{"formula": "Sc8P3Te3S", "sg": "R-3m", "xc": "r²SCAN", "lightness in the CIE L*a*b* color space": 64, "CIE a*": 1, "CIE b*": 1, "chroma C*": 1}
{"formula": "PdAuBi", "sg": "Cmcm", "xc": "r²SCAN", "C44 [GPa]": 27.0, "C55 [GPa]": 37.9, "C66 [GPa]": 42.8}
{"formula": "tetragonal SrPd₂SnAs", "sg": "P4/nmm, #129", "xc": "r²SCAN", "calculated E_g [eV]": 0.00}
{"formula": "orthorhombic CrIrO₄", "sg": "Cmmm, #65", "xc": "r²SCAN+U", "calculated E_g [eV]": 0.00}
{"formula": "orthorhombic KVO₂(HPO₄)", "sg": "Pbca, #61", "xc": "r²SCAN", "principal component of the electric field gradient at the potassium site [×10²¹ V/m²]": 1.41, "asymmetry parameter of the electric field gradient at K": 0.85, "absolute value of the nuclear quadrupole coupling constant of potassium [MHz]": 2.05, "highest NQR transition frequency for K [MHz]": 1.14, "principal component of the electric field gradient at the vanadium site [×10²¹ V/m²]": -5.72, "asymmetry parameter of the electric field gradient at V": 0.42}
{"formula": "non-crystalline Ti–Si–La–O (17.9 at.% Ti, 10.3 at.% Si, 6.2 at.% La and 65.6 at.% O)", "xc": "r²SCAN+rVV10", "remark": "a learned potential made the glass", "harmonic specific heat at 500 K [J/(g K)]": 0.700, "harmonic specific heat at 600 K [J/(g K)]": 0.731}
{"formula": "trigonal Sn₃Sb₂Se₆", "sg": "P3̄, #147", "xc": "r²SCAN+rVV10", "electron occupation of the 4p subshell per selenium atom": 4.5, "band center ε_4p − E_F of occupied Se states [eV]": -3.79}
{"formula": "tetragonal Sr₂TiRuO₆", "sg": "P4/mmm, #123", "xc": "HSE12s", "remark": "doubtful: a missing or small moment may come from starting with too little spin, or none", "atomic volume [Å3/atom]": 11.7}
{"formula": "triclinic AcCuOsO₆", "sg": "P1, #1", "xc": "HSE06", "calculated E_g [eV]": 1.28}
{"formula": "PtCrSnO6", "sg": "P42nm", "xc": "HSE06", "calculated E_g [eV]": 1.58}
{"formula": "tetragonal FeIn₂S₄", "sg": "I4̄, #82", "xc": "v2-sregTM", "total magnetic moment per atom [μB per atom]": 0.57}
{"formula": "tetragonal AlPS₄", "sg": "P4̄2c, #112", "case": "Si-on-Al substitution", "xc": "r²SCAN+rVV10 with HSE06 band edges", "PL FWHM (300 K, hole capture, initial charge 0) [eV]": 0.60}
{"formula": "Ni2SnAs", "sg": "Pbcm", "case": "(211) surface, no spin", "xc": "r²SCAN+rVV10", "surface energy γ [J/m²]": 1.23}
{"formula": "Ag2ZnPbS4", "sg": "I-4", "case": "-1.5% biaxial strain in the (001) plane, other dimensions held", "xc": "r²SCAN", "softest optical mode frequency at q = 0 (negative if unstable) [cm^-1]": 23.51}
{"formula": "Y2NbMnSi2", "sg": "P-4m2", "xc": "r²SCAN", "absorptive part of the interband relative permittivity at 0.5 eV": 36, "absorptive part of the interband relative permittivity at 0.75 eV": 45, "absorptive part of the interband relative permittivity at 1 eV": 32, "absorptive part of the interband relative permittivity at 1.25 eV": 21, "absorptive part of the interband relative permittivity at 1.5 eV": 17, "absorptive part of the interband relative permittivity at 2 eV": 16}
{"formula": "orthorhombic Nb₂Ni₂Al", "sg": "Cmmm, #65", "xc": "r²SCAN", "lightness in the CIE L*a*b* color space": 80, "CIE a*": 0.00, "CIE b*": 1, "chroma C*": 1}
{"formula": "orthorhombic Mn₃Fe", "sg": "Pmmm, #47", "xc": "r²SCAN+DMFT at 600 K with a fixed double counting", "relative DMFT spectral weight of the magnetic ions at the poorer gap edge (taken as 0 for no gap or a gap set by a wide band) [%]": 0.00}
{"formula": "tetragonal ordered Ba₀.₈₇₅Sr₀.₀₆₂₅Ca₀.₀₆₂₅", "sg": "P4/mmm, #123", "xc": "r²SCAN", "nearest-neighbour bond length d(Ba–Ca) [Å]": 4.31, "nearest-neighbour spacing d(Ba–Ba) [Å]": 4.35, "nearest-neighbour bond length d(Ba–Sr) [Å]": 4.39}
{"formula": "BaLa2Ge2S8", "sg": "Cc", "xc": "r²SCAN and r²SCAN+rVV10", "refractive index n for polarisation along θ = 68° from z, φ = 0° from x": 2.262, "refractive index for light polarized along the b axis": 2.280, "refractive index n for polarisation along θ = 22° from z, φ = 180° from x": 2.326}
{"formula": "NaCl-type LuS", "xc": "G0W0@r²SCAN", "hot-electron lifetime at 2 eV (G0W0) [fs]": 7.1, "inelastic mean free path (IMFP) of 2 eV electrons from G₀W₀ [nm]": 6.4, "inelastic mean free path (IMFP) of 5 eV electrons from G₀W₀ [nm]": 0.9, "G0W0 hole lifetime at 2 eV [fs]": 3.6, "hot-hole inelastic mean free path λ_h at 2 eV from one-shot GW [nm]": 2.7}
{"formula": "C22H22Ag2N8O6S2", "sg": "P-1", "xc": "r²SCAN+rVV10", "ΔE_hull [meV per atom]": 224, "cohesive energy [eV/atom]": 4.87, "density [g/cm³]": 2.07}
{"formula": "CsRbLiInH6", "sg": "P3m1", "case": "+0.8% biaxial strain in the (0001) plane", "xc": "r²SCAN", "strain along the (0001) plane normal [%]": -0.021}
{"formula": "NbMn4P2", "sg": "P42/mnm", "case": "(001) surface, 5.4 Å film", "xc": "HISS", "density of states within about 0.4 eV of the Fermi energy [states/eV per atom]": 0.377}
{"formula": "α-Al₂O₃", "case": "Al vacancy defect paired with a H interstitial", "xc": "HSE06", "remark": "the host may rearrange around v_Al–H_i(+1)", "total magnetic moment in charge state +1 [μB]": 1}
{"formula": "hexagonal LuAuSi", "sg": "P6̄m2, #187", "xc": "r²SCAN", "calculated E_g [eV]": 0.00}
{"formula": "LiYW2O8", "sg": "P2/c", "xc": "r²SCAN", "rms atomic displacement of lithium per Cartesian direction at 0 K [Å]": 0.096, "rms atomic displacement of yttrium per Cartesian direction at 0 K [Å]": 0.039, "rms atomic displacement of tungsten per Cartesian direction at 0 K [Å]": 0.030, "rms atomic displacement of oxygen per Cartesian direction at 0 K [Å]": 0.058}
{"formula": "stannite-type Cu₂ZnSiS₄", "xc": "PBEsol", "softest optical mode frequency at q = 0 (negative if unstable) [cm^-1]": 82.31}
{"formula": "tetragonal ordered Mg₀.₂₅Cd₀.₂₅Zn₀.₅S", "sg": "I4̄2m, #121", "case": "evaluated at temperature T = 300 K", "xc": "r²SCAN", "cutoff frequency for 50% of the phonon heat transport in 100 nm grains [cm^-1]": 53, "cutoff frequency for 90% of the phonon heat transport in 100 nm grains [cm^-1]": 131}
{"formula": "triclinic Fe₂HfSnO₆", "sg": "P1, #1", "xc": "r²SCAN+U", "electron occupation of the 3d subshell per iron atom": 6.2, "DOS-weighted average of E − E_VBM over occupied Fe 3d states [eV]": -3.44, "electron occupation of the 5d subshell per hafnium atom": 1.7, "DOS-weighted average of E − E_VBM over occupied Hf 5d states [eV]": -5.09, "electron occupation of the 5s subshell per tin atom": 0.6, "DOS-weighted average of E − E_VBM over occupied Sn 5s states [eV]": -8.17}
{"formula": "ScAs", "sg": "P63/mmc", "xc": "r²SCAN", "average Bader charge of Sc [e]": 1.67, "average Bader charge of As [e]": -1.67}
{"formula": "InGa6N7", "sg": "R3m", "xc": "PBEsol", "atomic volume [Å3/atom]": 11.9}
{"formula": "orthorhombic YMgO", "sg": "Cmce, #64", "xc": "r²SCAN", "C11 [GPa]": 92.8, "C12 [GPa]": 28.5, "C13 [GPa]": 20.1, "C22 [GPa]": 129, "C23 [GPa]": 44.9, "C33 [GPa]": 130}